Simulation summary

Within r2SCAN+SOC, holes in the valence band of BiSb₃Te₆ (space group R-3m) (remark: The undoped crystal's own electrons and holes change the coefficient by 10 μV/K or more up to 10¹⁸ per cm³ at 300 K, up to 10¹⁹ at 600 K and up to 10²⁰ at 900 K, and the second set's often at heavier doping and lower temperature too. Those values hang on the gap, and on giving electrons and holes the same relaxation time. r2SCAN usually makes a gap too narrow. HSE06 gives these bands a gap of 0.14 eV) is found to have a highest power factor over relaxation time (300 K) of 23 ×10¹⁰ W/(m K² s), a highest power factor over relaxation time (600 K) of 40 ×10¹⁰ W/(m K² s) and a highest power factor over relaxation time (900 K) of 50 ×10¹⁰ W/(m K² s).
Ni3P (space group I-4) was studied in r2SCAN, where its mean on site force constant (Ni) equals 144 N/m and its mean on site force constant (P) equals 221 N/m.
Within G0W0@HSE06, VMg₂O₃ (space group P-3m1) (start: HSE06) is found to have a band gap by G0W0 from HSE06 of 3.85 eV, a least direct gap within one spin by G0W0 from HSE06 of 4.11 eV, a splitting of the conduction edge between the spins by G0W0 from HSE06 of 0.00 eV and a splitting of the valence edge between the spins by G0W0 from HSE06 of 0.00 eV.
Cu₃Mo₄ (space group Fmmm) was studied in EAM (force field) (remark: doubtful: it relaxed to a cell whose proportions differ from the given one's by over 8%), where its bulk modulus equals 151 GPa.
Within r2SCAN+U+rVV10, SnMn₂Tl₃Br₉ (space group P-3m1) is found to have an energy above hull of 81 meV/atom, a density of 5.35 g/cm³ and a formation energy with spin-orbit coupling of -0.948 eV/atom.
Cd₃FeY₁₀ (space group P6₃/mmc) was studied in r2SCAN, where its electrons outside the atoms per formula unit equals 0.53.
Within HSE06, Al₃GaP₃N (space group Amm2) is found to have a volume of 17.8 Å³/atom.
Mg2Au2In (space group P4/mbm) was studied in r2SCAN, where its permittivity at 633 nm (ε1) equals -25 and its permittivity at 633 nm (ε2) equals 13.
Within r2SCAN, HfZr3As4 (space group P3m1) is found to have a states at the Fermi level per eV per atom of its element (Hf 5d) of 0.49, a states at the Fermi level per eV per atom of its element (Zr 4d) of 0.60, a states at the Fermi level per eV per atom of its element (As 4s) of 0.003 and a states at the Fermi level per eV per atom of its element (As 4p) of 0.047.
Cs2Cd2Te2Se (space group C2/m) was studied in r2SCAN+rVV10, where its volume equals 38.2 Å³/atom.
Within r2SCAN, Na4CdSi2Se6 (space group C2) is found to have an energy above hull of 0.0 meV/atom, a cohesive energy of 3.31 eV/atom and a density of 3.89 g/cm³.
Within r2SCAN+rVV10, C₂₄H₂₇N₃O₈SZn (space group P1) is found to have a mean electron mass of 9.10 m_e.
A (211) slab of InAuPdHf (space group F-43m) was studied in r2SCAN, where its surface energy equals 1.47 J/m2.
Within r2SCAN+U, CoLaPbSbO₆ (space group Pc) is found to have an energy above hull of 13 meV/atom, a density of 7.96 g/cm³ and a formation energy with spin-orbit coupling of -2.075 eV/atom.
CdC₄O₄·2H₂O (space group P2₁/c) was studied in r2SCAN+rVV10, where its electron mass (along b) equals 0.72 m_e, its electron mass (at 8° from c) equals 0.98 m_e and its electron mass (at 8° from the normal to the bc plane) equals 1.4 m_e.
Within MACE-MPA-0+D3(BJ) (machine-learned potential), AlPSSe₃ (space group P1) is found to have a lowest optical phonon at the zone centre (negative if imaginary) of 62.23 cm⁻¹.
Co₃Y (space group R-3m) was studied in revTPSS (remark: the magnetic order is undecided), where its net moment equals 0.90 μB/atom. As measured, it has a saturation moment per atom of 0.38 μB (crystalline, average Co moment).
AlBe₂PN₄ (space group I-42m) was studied in r2SCAN, where its volume equals 8.4 Å³/atom.
The (110) surface of Ca2ZnSi2O7 (space group P-421m) (ending in Ca over 2 O, from the bulk band edges) was studied in r2SCAN, where its surface ionization energy equals 6.23 eV.
Within r2SCAN+rVV10, K₄FrI₅ (space group Immm) is found to have a mean electron mass of 0.35 m_e.
Ni₅Ta (space group F-43m) was studied in r2SCAN, where its volume equals 11.6 Å³/atom.
Within r2SCAN+rVV10, the hexagonal MoS₂(0001)/cubic GaP(110) interface is found to have a work of separation of 0.27 J/m², a shortest distance across of 3.38 Å and an interface dipole of 0.07 eV.
Within r2SCAN, PtFe₂MnN (space group P4/mmm) is found to have a states at the Fermi level of 0.53 per eV per atom.
Within r2SCAN, InHfRh₂ (space group Fm-3m) is found to have a plasma frequency of 4.64 eV, a rms Fermi velocity of 4.63 ×10⁵ m/s, a resistivity times mean free path of 11.4 ×10⁻¹⁶ Ω m² and a spin polarisation of current of 25 %.